Simulation summary

With rev-vdW-DF2, we obtain for ordered MoS0.25Se1.75 (P3m1, no. 156) a unit cell volume (12 atoms) of 241.8 Å³.
With r2SCAN+rVV10, we obtain for MgC (P4_2/mnm, no. 136) a cell volume V (8 atoms) of 115.2 Å³.